crystal & symmetry & theory & heat of formation [eV/atom] \\
\hline
Be2Br3I & Cm & PBEsol+D3(BJ) & -1.16 \\
AcHCl2 & P21/m & r2SCAN & -2.14 \\
Y4Ge3 & I-43d & r2SCAN & -1.01 \\
BaMnO2 & P3121 & r2SCAN & -2.44 \\
Sr2MgP2 & Ibam & r2SCAN+rVV10 & -1.21 \\
LiCa2PO & P4/mmm & r2SCAN & -1.96 \\
Ba2NiRh3Sn4 & P-4m2 & r2SCAN & -0.55 \\
NaNi3O5 & Pnma & r2SCAN & -1.21 \\